Calculated properties

PET-OMAD-S (machine-learned potential) gives Ti$_{2}$VCN$_{2}$ [P-3m1, #164] a unit cell volume (Z = 1) of 55.07 Å³ and a volume per atom of 9.179 Å³.
r²SCAN+rVV10 gives KSn$_{2}$Sb$_{2}$ [R-3m, #166] a unit-cell volume (hexagonal axes, 15 atoms) of 497.4 Å³ and a volume per atom of 33.16 Å³.
r2SCAN gives Ti$_{6}$GaSb [Pm-3, #200] a volume of the conventional unit cell (8 atoms) of 136.3 Å³.
AM05 predicts that Sr$_{2}$VReO$_{6}$ [Fm-3m, #225] has a volume of the conventional unit cell of 467.7 Å³ and a number of formula units Z of 4.